[r2SCAN+rVV10] LaV2CoIr (Cmcm): cell volume = 348.3 Å³, number of atoms in the cell = 20
[PBE] magnesium tungstate (F-43m): volume of the unit cell = 642.5 Å³, number of atoms in the cell = 24, volume per atom = 26.77 Å³
[PBEsol] scandium disilicide (Cmcm): conventional cell volume = 194.3 Å³, number of atoms in the cell = 12
[HISS] Ba2Ca6ZnAg3 (I4mm): unit-cell volume = 847.6 Å³, number of formula units Z = 2
[PBEsol] Mn4Al (I4/m): volume of the conventional unit cell = 108.3 Å³, number of atoms in the cell = 10
[MACE-MPA-0 (machine-learned potential)] Pb2NbSnO6 (P4/mmm): unit cell volume (Z = 1) = 140.3 Å³
[LDA] Zr2N2S (P6_3/mmc): volume of the conventional unit cell = 139.4 Å³, number of atoms in the cell = 10
[PBE+D3(BJ)] wurtzite InSb (P63mc): conventional cell volume = 141.5 Å³, number of formula units Z = 2
[r2SCAN+D3(BJ)] V2Sn3Se10 (C2/m): volume of the conventional unit cell (Z = 2) = 729.7 Å³
[r2SCAN] Ni2Al2Si (Pmmn): cell volume V (10 atoms) = 130.2 Å³
[r2SCAN+rVV10] Rb2ZrTe3 (Cmc21): cell volume V (Z = 4) = 986.6 Å³
[PBEsol] HfPtHg (P21/m): unit cell volume = 110.3 Å³, number of atoms in the cell = 6
[PBEsol] HfTiC2 (Cmmm): volume of the unit cell = 93.00 Å³, number of formula units Z = 2
[MACE-MPA-0+D3(BJ) (machine-learned potential)] GePbN2O (Cm): unit cell volume (Z = 4) = 326.7 Å³
[r2SCAN] Hf2Ni3P3 (Pnma): cell volume V (32 atoms) = 436.5 Å³
[PBEsol] Sn5C4Ge (Cm): conventional cell volume = 358.7 Å³, number of formula units Z = 2
[SevenNet-l3i5 (machine-learned potential)] ZnInNO (Pmc21): cell volume V (8 atoms) = 114.5 Å³, volume per atom = 14.31 Å³
[HSE06] V3TiC2Ge2 (P3m1): volume of the conventional unit cell = 94.84 Å³, number of atoms in the cell = 8
[PET-OMat-S (machine-learned potential)] awaruite (Ni3Fe): unit cell volume (4 atoms) = 44.03 Å³
[r2SCAN+U] MgCoCl4 (P2/m): cell volume (Z = 1) = 136.4 Å³
[LAK] RuPt (P-6m2): cell volume V (Z = 1) = 30.12 Å³
[PBEsol] HfRu3B (Pm-3m): conventional cell volume = 67.50 Å³, number of atoms in the cell = 5
[SCAN] Pb7Bi4Se13 (C2/m): cell volume = 1418 Å³, number of formula units Z = 2
[PET-MAD-S 1.6 (machine-learned potential)] Sr2InBi5 (Cmmm): unit cell volume (Z = 2) = 506.5 Å³